{"compound": "wurtz-kesterite Li2ZnSnSe4", "system": "Sn-on-Zn antisite defect", "method": "HSE", "charge-state transition level (+2/+1) referenced to the VBM [eV]": 1.27, "charge-state transition level (+2/+1) under the CBM [eV]": 1.30, "charge-state transition level (+1/0) referenced to the VBM [eV]": 1.46, "charge-state transition level (+1/0) under the CBM [eV]": 1.12, "charge-state transition level (0/-1) referenced to the VBM [eV]": 2.56, "charge-state transition level (0/-1) under the CBM [eV]": 0.02}
{"compound": "rocksalt RbH", "space_group": "Fm-3m", "system": "Na-on-Rb substitution", "method": "r²SCAN+rVV10 with HSE06 band edges", "remark": "further charges may be stable", "charge-state transition level (+2/0) referenced to the VBM [eV]": 1.34, "charge-state transition level (+2/0) under the CBM [eV]": 2.56}
{"compound": "TbBi2O4Br", "space_group": "P4/mmm", "system": "Bi vacancy", "method": "HSE", "remark": "further charges may be stable; 4f levels left out", "charge-state transition level (+2/+1) referenced to the VBM [eV]": 0.67, "charge-state transition level (+2/+1) under the CBM [eV]": 1.60, "charge-state transition level (+1/-3) referenced to the VBM [eV]": 1.00, "charge-state transition level (+1/-3) under the CBM [eV]": 1.28}
{"compound": "amorphous Zr2Al2O7", "system": "Rh on Al's site, mean over sites", "method": "r²SCAN", "remark": "the same calculation in HSE06 failed its lab check; a learned potential made the glass", "charge-state transition level (+1/0) referenced to the VBM [eV]": 0.98, "charge-state transition level (0/-1) referenced to the VBM [eV]": 1.97, "charge-state transition level (-1/-2) referenced to the VBM [eV]": 2.85}
{"compound": "TlBiTe2", "space_group": "R-3m", "system": "vacant Te site", "method": "r²SCAN+rVV10 with HSE06 band edges", "remark": "further charges may be stable", "charge-state transition level (+2/0) referenced to the VBM [eV]": 0.43, "charge-state transition level (+2/0) under the CBM [eV]": 0.24, "charge-state transition level (0/-2) referenced to the VBM [eV]": 0.53, "charge-state transition level (0/-2) under the CBM [eV]": 0.14}
{"compound": "Mg(NH3)2Cl2", "space_group": "C2/m", "system": "Mn-on-Mg substitution", "method": "r²SCAN+rVV10 with HSE06 band edges", "remark": "The perfect crystal gains by a distortion that a defect or a carrier set off in another calculation, so it is probably unstable at 0 K, and these numbers are for the undistorted form", "charge-state transition level (+2/+1) referenced to the VBM [eV]": 0.17, "charge-state transition level (+2/+1) under the CBM [eV]": 6.20, "charge-state transition level (+1/0) referenced to the VBM [eV]": 1.91, "charge-state transition level (+1/0) under the CBM [eV]": 4.46}
{"compound": "HgGa4P4Se", "space_group": "R3m", "system": "Ga-on-Hg antisite defect", "method": "r²SCAN with HSE06 band edges", "charge-state transition level (+1/0) referenced to the VBM [eV]": 1.62, "charge-state transition level (+1/0) under the CBM [eV]": 0.01, "charge-state transition level (0/-1) referenced to the VBM [eV]": 1.63, "charge-state transition level (0/-1) under the CBM [eV]": 0.01}
{"compound": "ordered Ga0.75Al0.25P", "space_group": "P-43m", "system": "vacant P site", "method": "r²SCAN with HSE06 band edges", "remark": "further charges may be stable", "charge-state transition level (-1/-3) referenced to the VBM [eV]": 2.01, "charge-state transition level (-1/-3) under the CBM [eV]": 0.28}
{"compound": "zeta-Nb2O5", "system": "C-on-O substitution, on the 8f position with (x, y, z) = (0.11, 0.45, 0.97)", "method": "DD-RSH-CAM", "remark": "further charges may be stable", "charge-state transition level (+4/+1) referenced to the VBM [eV]": 3.84, "charge-state transition level (+4/+1) under the CBM [eV]": 1.07, "charge-state transition level (+1/-2) referenced to the VBM [eV]": 3.95, "charge-state transition level (+1/-2) under the CBM [eV]": 0.95}
{"compound": "Hf2RhIrAs2", "space_group": "Pm", "system": "vacant As site, 1b site (0.62, 0.5, 0.38)", "method": "r²SCAN with HSE06 band edges", "charge-state transition level (+1/0) referenced to the VBM [eV]": 0.45, "charge-state transition level (+1/0) under the CBM [eV]": 0.11}
{"compound": "hexagonal delafossite CuScO2", "system": "Sc interstitial", "method": "r²SCAN with HSE06 band edges", "remark": "further charges may be stable", "charge-state transition level (-1/-3) referenced to the VBM [eV]": 2.88, "charge-state transition level (-1/-3) under the CBM [eV]": 0.79}
{"compound": "Hg6Si2O7", "space_group": "C2/m", "system": "Cl on O's site, site 8j at 0.19 0.18 0.26", "method": "HSE", "charge-state transition level (+1/-1) referenced to the VBM [eV]": 1.91, "charge-state transition level (+1/-1) under the CBM [eV]": 0.45}
{"compound": "sapphire (Al2O3)", "system": "Cl-on-O substitution complexed with an O interstitial", "method": "PBE0", "remark": "Cl_O–O_i(+5) can rearrange into a lower defect; Cl_O–O_i(+5) has rearranged away from the named sites; Cl_O–O_i(+5) may not be converged", "charge-state transition level (+5/+2) referenced to the VBM [eV]": 0.43}
{"compound": "MgP2", "space_group": "P43212", "system": "O-on-P substitution, 8b site (0.2, 0.72, 0.44)", "method": "DD-RSH-CAM", "charge-state transition level (+1/0) referenced to the VBM [eV]": 1.36, "charge-state transition level (+1/0) under the CBM [eV]": 1.06, "charge-state transition level (0/-1) referenced to the VBM [eV]": 1.55, "charge-state transition level (0/-1) under the CBM [eV]": 0.87}
{"compound": "Ba2(BO3)Br", "space_group": "P-3m1", "system": "Be-on-B substitution", "method": "DD-RSH-CAM", "remark": "further charges may be stable", "charge-state transition level (0/-1) referenced to the VBM [eV]": 2.47, "charge-state transition level (0/-1) under the CBM [eV]": 4.41}
{"compound": "wurtzite InN", "space_group": "P63mc", "system": "interstitial H", "method": "r²SCAN with HSE06 band edges", "charge-state transition level (+1/0) referenced to the VBM [eV]": 0.67, "charge-state transition level (+1/0) under the CBM [eV]": 0.00}
{"compound": "ordered Hf0.5Zr0.5O2", "space_group": "Pc", "system": "Ga-on-Hf substitution complexed with a Mg-on-Hf substitution, alloy with ordered site occupancy", "method": "PBE0", "remark": "the host may rearrange around Ga_Hf–Mg_Hf(-1)", "charge-state transition level (-1/-3) referenced to the VBM [eV]": 1.85}
{"compound": "AgBi2InS5", "space_group": "Cmc21", "system": "Sn-on-Bi substitution, Wyckoff position 4a (0, 0.35, 0.28)", "method": "HSE", "charge-state transition level (+1/-1) referenced to the VBM [eV]": 0.18, "charge-state transition level (+1/-1) under the CBM [eV]": 1.68}
{"compound": "AgZn2AlSe4", "space_group": "I-42m", "system": "interstitial H atom", "method": "r²SCAN with HSE06 band edges", "charge-state transition level (+1/-1) referenced to the VBM [eV]": 1.52, "charge-state transition level (+1/-1) under the CBM [eV]": 0.69}
{"compound": "ordered Mg0.5Hg0.5S", "space_group": "P3m1", "system": "F-on-S substitution, Wyck. 1b, frac. coords. 1/3 2/3 0.1", "method": "HSE", "remark": "further charges may be stable", "charge-state transition level (+1/-1) referenced to the VBM [eV]": 1.70, "charge-state transition level (+1/-1) under the CBM [eV]": 0.03}
{"compound": "AgInTe2", "space_group": "I-42d", "system": "Te vacancy", "method": "HSE", "remark": "further charges may be stable", "charge-state transition level (+2/0) referenced to the VBM [eV]": 0.19, "charge-state transition level (+2/0) under the CBM [eV]": 0.80}
{"compound": "AgMg2AlTe4", "space_group": "I-42m", "system": "interstitial H", "method": "HSE", "charge-state transition level (+1/-1) referenced to the VBM [eV]": 1.21, "charge-state transition level (+1/-1) under the CBM [eV]": 1.47}
{"compound": "RbLaW2O8", "space_group": "C2/m", "system": "Zr-on-La substitution", "method": "r²SCAN with HSE06 band edges", "remark": "further charges may be stable", "charge-state transition level (+1/0) referenced to the VBM [eV]": 4.34, "charge-state transition level (0/-1) referenced to the VBM [eV]": 4.45}
{"compound": "La2Zr2O7", "space_group": "C2/m", "system": "Hf on La's site", "method": "r²SCAN with HSE06 band edges", "charge-state transition level (+1/0) referenced to the VBM [eV]": 5.09, "charge-state transition level (+1/0) under the CBM [eV]": 0.55}
{"compound": "Cu2CdGeSeS3", "space_group": "Cm", "system": "vacant Cu site", "method": "r²SCAN with HSE06 band edges", "charge-state transition level (0/-1) referenced to the VBM [eV]": 0.07, "charge-state transition level (0/-1) under the CBM [eV]": 1.34}
{"compound": "m-ZrO2", "system": "O interstitial", "method": "r²SCAN with HSE06 band edges", "charge-state transition level (+2/+1) referenced to the VBM [eV]": 0.85, "charge-state transition level (+2/+1) under the CBM [eV]": 4.36, "charge-state transition level (+1/0) referenced to the VBM [eV]": 1.02, "charge-state transition level (+1/0) under the CBM [eV]": 4.18, "charge-state transition level (0/-2) referenced to the VBM [eV]": 2.38, "charge-state transition level (0/-2) under the CBM [eV]": 2.82}
{"compound": "CaGa2S4", "space_group": "Fddd", "system": "N-on-S substitution, Wyckoff position 32h (0.0, 0.34, 0.5)", "method": "r²SCAN with HSE06 band edges", "charge-state transition level (0/-1) referenced to the VBM [eV]": 0.91, "charge-state transition level (0/-1) under the CBM [eV]": 3.04}
{"compound": "alpha-quartz SiO2", "space_group": "P3221", "system": "Mg-on-Si substitution complexed with an interstitial F atom", "method": "PBE0", "remark": "Mg_Si–F_i(-1) can rearrange into a lower defect; Mg_Si–F_i can rearrange into a lower defect", "charge-state transition level (-1/-2) referenced to the VBM [eV]": 3.74}
{"compound": "Ba2Mg(BO3)2", "space_group": "R-3m", "system": "La-on-Ba substitution", "method": "r²SCAN with HSE06 band edges", "charge-state transition level (+1/0) referenced to the VBM [eV]": 5.24, "charge-state transition level (+1/0) under the CBM [eV]": 1.37, "charge-state transition level (0/-1) referenced to the VBM [eV]": 5.73, "charge-state transition level (0/-1) under the CBM [eV]": 0.88}
{"compound": "o-HfO2", "space_group": "Pca21", "system": "Ca-on-Hf substitution", "method": "r²SCAN with HSE06 band edges", "remark": "further charges may be stable", "charge-state transition level (-1/-2) referenced to the VBM [eV]": 1.10, "charge-state transition level (-1/-2) under the CBM [eV]": 4.98}
{"compound": "lime (CaO)", "system": "S-on-O substitution", "method": "DD-RSH-CAM", "charge-state transition level (+2/0) referenced to the VBM [eV]": 1.28, "charge-state transition level (+2/0) under the CBM [eV]": 5.79}
{"compound": "Ba2AlNbO6", "space_group": "Fm-3m", "system": "Al-on-Nb antisite defect", "method": "r²SCAN with HSE06 band edges", "charge-state transition level (-1/-2) referenced to the VBM [eV]": 1.30, "charge-state transition level (-1/-2) under the CBM [eV]": 3.18}